Ba3Al6Si2O16 (C2) (temperature: 300) was studied in Boltzmann equation in the hybrid HSE06, where its mean lattice thermal conductivity in HSE06 at 300 K equals 1.78 W/(m K), its lattice thermal conductivity in its worst direction at 300 K by the Boltzmann equation in HSE06 equals 1.45 W/(m K), its ratio of the best direction's lattice thermal conductivity to the worst's at 300 K by the Boltzmann equation in HSE06 equals 1.65, its mean width of the phonons, as a share of their frequency, at 300 K by the Boltzmann equation in HSE06 equals 3.62 % and its share of the lattice thermal conductivity that is tunnelling between modes at 300 K by the Boltzmann equation in HSE06 equals 40.47 %.